DFT results

1. MoNbTi2 (F-43m, No. 216): r2SCAN real part of the dielectric constant at a wavelength of 633 nm -1.7, ε″(633 nm) 22
2. AlGaIn2As4 (I-4, No. 82): HSE06 calculated E_g 1.18 eV
3. Ag4Pt3 (C2/m, No. 12): r2SCAN Pt 5d PDOS per atom integrated over occupied states 9.1, barycentre of the filled part of the Pt 5d band referenced to the Fermi energy -2.75 eV, Ag 4d PDOS per atom integrated over occupied states 9.8, barycentre of the filled part of the Ag 4d band referenced to the Fermi energy -4.52 eV
4. Ruddlesden–Popper NiK2F4: r2SCAN+U electron effective mass 4.90 m0
5. BaTiRuO6 (P-31m), at 1.5 GPa: r2SCAN a-axis lattice constant 5.256 Å, unit-cell parameter c 10.86 Å, volumetric mass density 4.887 g/cm3, average nearest-neighbor distance 1.998 Å, minimum first-shell coordination distance d_min of Ru 1.916 Å, longest center-to-vertex distance in the Ru coordination polyhedron 1.916 Å
6. AgPd14Se (Amm2, No. 38): r2SCAN N(E_F) 1.17 per eV per atom
7. BaPb2BrF5 (P4/nmm): r2SCAN basal-plane hole effective mass 1.5 m0
8. ZrRb2S4 (Pbca, No. 61): r2SCAN+rVV10 smallest sulfur–sulfur separation d_min 2.11 Å, shortest Zr–S distance 2.50 Å, shortest Rb–S distance 3.16 Å
9. Pb3Se2Te (P2/m, No. 10), (110) surface plane, 7.6 Å film: HSEsol surface electron affinity χ 4.07 eV
10. Pb3Mn2Se2Te3 (R3m, No. 160): r2SCAN+rVV10 (remark: not the ground state) directionally averaged hole effective mass (harmonic mean) 0.131 m0, highest spin moment of any atom 4.638 μB
11. Mo8ZnO10 (I41md, No. 109): r2SCAN+rVV10 calculated E_g 0.00 eV
12. Al2BiLaO6 (I4mm, No. 107): PBEsol+D3(BJ) (remark: doubtful: it includes the strain energy of another functional's geometry) ΔH_f -2.90 eV per atom